crystal	symmetry	method	result	experiment
K3PO4	Pnma	r2SCAN meta-GGA	Cv (T = 50 K) 45.6 J/(mol K); Cv (T = 100 K) 92.8 J/(mol K); Cv (T = 200 K) 132.0 J/(mol K); Cv (T = 298 K) 152.8 J/(mol K); Cv (T = 600 K) 181.6 J/(mol K); Cv (T = 1000 K) 192.0 J/(mol K)	heat capacity = 164.8 J/(mol K)
NbAgIn2	P4/mmm	r2SCAN meta-GGA	energy above the convex hull 81 meV atom⁻¹; energy of cohesion 3.55 eV per atom; N(E_F) 0.25 per eV per atom; bare electronic specific heat coefficient γ 2.32 mJ/(mol K²); theoretical density 9.23 g/cc	-
MgZr2Au3	P4/mmm	r2SCAN meta-GGA	energy above the convex hull 59 meV atom⁻¹; energy of cohesion 4.46 eV per atom; N(E_F) 0.55 per eV per atom; bare electronic specific heat coefficient γ 7.74 mJ/(mol K²); theoretical density 11.61 g/cc; DFT+SOC formation energy -0.597 eV per atom	-
Sc2CuAg	P4/mmm	r2SCAN meta-GGA	energy above the convex hull 27 meV atom⁻¹; energy of cohesion 3.95 eV per atom; N(E_F) 0.66 per eV per atom; bare electronic specific heat coefficient γ 6.24 mJ/(mol K²); theoretical density 5.86 g/cc	-